Simulation summary

monoclinic MnP2S6 [C2, no. 5] | r²SCAN+rVV10 | elastic constant (C44): 6.4 GPa | elastic constant (C55): 8.4 GPa | elastic constant (C66): 34.5 GPa | elastic constant (C15): -0.4 GPa | elastic constant (C25): -0.6 GPa | elastic constant (C35): -0.1 GPa
monoclinic Ti3Ni5P4 [Pm, no. 6] | r2SCAN | elastic constant (C11): 305 GPa | elastic constant (C12): 142 GPa | elastic constant (C13): 137 GPa | elastic constant (C22): 296 GPa | elastic constant (C23): 155 GPa | elastic constant (C33): 335 GPa
triclinic C14H8Mn2MoN12 [P-1, no. 2] | r²SCAN+rVV10 | elastic constant (C24): 3.8 GPa | elastic constant (C25): 1.0 GPa | elastic constant (C26): 1.7 GPa | elastic constant (C34): -4.9 GPa | elastic constant (C35): -7.0 GPa | elastic constant (C36): 3.9 GPa
tetragonal ordered Ge0.25Si0.75 [P-4m2, no. 115] | r2SCAN | elastic constant (C11): 187 GPa | elastic constant (C12): 28.6 GPa | elastic constant (C13): 56.9 GPa | elastic constant (C33): 158 GPa | elastic constant (C44): 79.0 GPa | elastic constant (C66): 50.7 GPa
monoclinic TiNb2O6 [C2, no. 5] | r²SCAN+U | elastic constant (C46): 0.8 GPa
orthorhombic YMg5In6 [Immm, no. 71] | r2SCAN | elastic constant (C11): 87.0 GPa | elastic constant (C12): 37.1 GPa | elastic constant (C13): 26.6 GPa | elastic constant (C22): 73.8 GPa | elastic constant (C23): 42.8 GPa | elastic constant (C33): 79.4 GPa
monoclinic BaAuScTe3 [P21/m, no. 11] | r²SCAN+rVV10 | elastic constant (C11): 43.5 GPa | elastic constant (C12): 24.9 GPa | elastic constant (C13): 35.7 GPa | elastic constant (C22): 84.2 GPa | elastic constant (C23): 29.7 GPa | elastic constant (C33): 63.7 GPa
orthorhombic Sc3Zr [Pmmn, no. 59] | r2SCAN | elastic constant (C44): 34.1 GPa | elastic constant (C55): 36.9 GPa | elastic constant (C66): 34.7 GPa
monoclinic Bi2(SO4)3 [C2/c, no. 15] | r2SCAN | elastic constant (C11): 97.8 GPa | elastic constant (C12): 20.4 GPa | elastic constant (C13): 14.8 GPa | elastic constant (C22): 126 GPa | elastic constant (C23): 19.4 GPa | elastic constant (C33): 54.1 GPa
monoclinic Ti2V2N3 [C2/m, no. 12] | r2SCAN | elastic constant (C44): 132 GPa | elastic constant (C55): 70.7 GPa | elastic constant (C66): 196 GPa | elastic constant (C15): 46.7 GPa
SrIn2S4 [Fddd] | r²SCAN+rVV10 | elastic constant (C44): 17.5 GPa | elastic constant (C55): 21.6 GPa | elastic constant (C66): 16.8 GPa
orthorhombic Cs2Mg3SiAs4 [C222, no. 21] | r²SCAN+rVV10 | elastic constant (C44): 15.0 GPa | elastic constant (C55): 27.4 GPa | elastic constant (C66): 16.3 GPa
rhombohedral Sc4PtCu2Al [R-3m, no. 166] | r2SCAN | elastic constant (C11): 163 GPa | elastic constant (C12): 81.7 GPa | elastic constant (C13): 62.6 GPa | elastic constant (C33): 178 GPa | elastic constant (C44): 43.1 GPa | elastic constant (C14): -13.7 GPa
Ag3CuRh2O6 [C2/m] | r2SCAN | elastic constant (C44): 14.0 GPa | elastic constant (C55): 14.1 GPa | elastic constant (C66): 62.2 GPa | elastic constant (C15): 2.0 GPa | elastic constant (C25): -2.1 GPa | elastic constant (C35): -0.5 GPa
orthorhombic VCr5 [Cmmm, no. 65] | r2SCAN | elastic constant (C11): 233 GPa | elastic constant (C12): 76.2 GPa | elastic constant (C13): 32.1 GPa | elastic constant (C22): 221 GPa | elastic constant (C23): 35.1 GPa | elastic constant (C33): 308 GPa
SrTm2S4 [Pnma] | r2SCAN | elastic constant (C11): 105 GPa | elastic constant (C12): 37.2 GPa | elastic constant (C13): 42.2 GPa | elastic constant (C22): 139 GPa | elastic constant (C23): 47.0 GPa | elastic constant (C33): 131 GPa
monoclinic PdPtIn [C2/m, no. 12] | r2SCAN | elastic constant (C11): 219 GPa | elastic constant (C12): 157 GPa | elastic constant (C13): 118 GPa | elastic constant (C22): 232 GPa | elastic constant (C23): 131 GPa | elastic constant (C33): 262 GPa
monoclinic GaAl2SnSe6 [C2/c, no. 15] | r²SCAN+rVV10 | elastic constant (C46): -1.1 GPa
orthorhombic SrYAl3O7 [Cmm2, no. 35] | r2SCAN | elastic constant (C44): 34.7 GPa | elastic constant (C55): 54.8 GPa | elastic constant (C66): 61.9 GPa
VTeSe [C2/m] | r²SCAN+rVV10 | elastic constant (C11): 31.1 GPa | elastic constant (C12): 31.1 GPa | elastic constant (C13): 20.3 GPa | elastic constant (C22): 65.5 GPa | elastic constant (C23): 34.2 GPa | elastic constant (C33): 92.5 GPa
orthorhombic C4H6AgN3O5 [Pnma, no. 62] | r²SCAN+rVV10 | elastic constant (C11): 31.3 GPa | elastic constant (C12): 16.7 GPa | elastic constant (C13): 23.8 GPa | elastic constant (C22): 41.9 GPa | elastic constant (C23): 23.5 GPa | elastic constant (C33): 41.2 GPa
hexagonal Ho8CoIn3 [P63mc, no. 186] | r2SCAN | elastic constant (C11): 107 GPa | elastic constant (C12): 41.3 GPa | elastic constant (C13): 38.2 GPa | elastic constant (C33): 76.2 GPa | elastic constant (C44): 42.2 GPa
tetragonal AgBiMo2O8 [I-4, no. 82] | r2SCAN | elastic constant (C16): 12.9 GPa
triclinic CuTi3V2(PO4)6 [P1, no. 1] | r²SCAN+U | elastic constant (C45): 8.4 GPa | elastic constant (C46): -9.1 GPa | elastic constant (C56): 1.4 GPa